DFT results

Pd₃Fe in R-3m, no. 166 was studied in r²SCAN, where its elastic constant (C11) equals 267 GPa, its elastic constant (C12) equals 128 GPa, its elastic constant (C13) equals 127 GPa, its elastic constant (C33) equals 314 GPa, its elastic constant (C44) equals 54.9 GPa and its elastic constant (C14) equals 25.3 GPa.

Within r²SCAN, IrRh₃Sr₂As₄ in P-4m2, no. 115 is found to have a shear modulus of 44.2 GPa, a Young's modulus of 118 GPa, a Poisson ratio of 0.34, a density of 8.67 g/cm³, a hydrostatic bulk modulus of 121 GPa and a universal anisotropy index of 0.49.

TaZrCN in R3m, no. 160 was studied in r²SCAN, where its formation energy equals -1.24 eV per atom.

Ga₃Ru₂ in I4/mmm, no. 139 was studied in HISS, where its volume equals 13.5 Å³ per atom.

U₂HgCs₂Te₆ in C2/m, no. 12 was studied in r2SCAN+rVV10, where its mean Bader charge (Cs) equals 0.78 e, its mean Bader charge (Hg) equals 0.25 e, its mean Bader charge (U) equals 1.80 e and its mean Bader charge (Te) equals -0.90 e.

a film of InSe (0001) [P6₃/mmc] on orthorhombic Sc₂Te₃ (001) was studied in r2SCAN+rVV10 with HSE06 band edges, where its valence offset (film less substrate) equals -1.26 eV and its conduction offset (film less substrate) equals -0.47 eV.

Within r2SCAN+rVV10 with HSE06 band edges, R-3 ZnPtF6(01-12) on R-3m Sr3P2O8(0001) is found to have a valence offset (film less substrate) of -2.81 eV and a conduction offset (film less substrate) of -6.07 eV.

C10H24GaN3 in P-1 was studied in r2SCAN+rVV10, where its bulk over shear modulus equals 1.67, its longitudinal sound speed equals 3.73 km/s, its transverse sound speed equals 2.15 km/s, its mean sound speed equals 2.39 km/s, its Debye temperature equals 356 K and its minimum lattice thermal conductivity equals 1.1 W/(m K).

Within r²SCAN, RhCuCa₂N₂ in Pmmm, no. 47 is found to have a permittivity at 633 nm (ε1) of 2.9 and a permittivity at 633 nm (ε2) of 4.3.

Within r²SCAN, YGdCF₂ in P3m1, no. 156 is found to have an electrons per atom (filled shells, Gd 5d) of 1.6, a band centre from the valence band top (filled shells, Gd 5d) of -2.78 eV, an electrons per atom (filled shells, Gd 4f) of 7.1, a band centre from the valence band top (filled shells, Gd 4f) of -3.92 eV, an electrons per atom (filled shells, Y 4d) of 1.5 and a band centre from the valence band top (filled shells, Y 4d) of -2.94 eV.

Within r²SCAN, BeCdS₂ in I-42d, no. 122 is found to have a gap slope with pressure of 42.3 meV/GPa, a calculated gap slope with log volume of -3.21 eV, a calculated least direct gap slope with log volume of -3.21 eV and a hydrostatic bulk modulus of 75.9 GPa.

Within r2SCAN+rVV10, Y4AuTe2S in P2/m is found to have an interband ε2 (3 eV) of 6.0 and an interband ε2 (5 eV) of 7.7.

Within r²SCAN, a (1 1 1)-oriented surface of Sn₇Mn₅ in I4mm, no. 107 is found to have a surface energy of 0.71 J/m².

HfY₃N₄ in Cmmm, no. 65 was studied in Eliashberg theory (on r2SCAN's linear response, with PBEsol's spin-orbit correction), where its product of λ and the phonons' mean square energy in r2SCAN, with any correction for spin-orbit coupling equals 623 meV² and its logarithmic mean energy of the phonons that couple equals 35.2 meV.

orthorhombic SnZnN₂ in Pna2₁, no. 33 (temperature: 300) was studied in r2SCAN+rVV10, where its lattice thermal conductivity along c at 300 K by the Boltzmann equation in r2SCAN equals 49.43 W/(m K).

YSi₂ in I4/mmm, no. 139 was studied in PET-OMAD-S (machine-learned potential), where its lowest optical phonon at the zone centre (negative if imaginary) equals 192.0 cm⁻¹.